monazite-type SrCrO4, free carriers (electrons) by r²SCAN + SOC (remark: The electrons are so heavy that they may hop rather than move in bands, which the calculation assumes) => S (300 K, doping 1e+18 cm⁻³) -824 μV/K, S (300 K, doping 1e+19 cm⁻³) -625 μV/K, S (300 K, doping 1e+20 cm⁻³) -427 μV/K, S (300 K, doping 1e+21 cm⁻³) -229 μV/K
Ba2BiSbO6 (R-3), free carriers (electrons) by HSE06 + SOC => S (300 K, doping 1e+18 cm⁻³) -471 μV/K, S (300 K, doping 1e+19 cm⁻³) -276 μV/K, S (300 K, doping 1e+20 cm⁻³) -114 μV/K, S (300 K, doping 1e+21 cm⁻³) -40 μV/K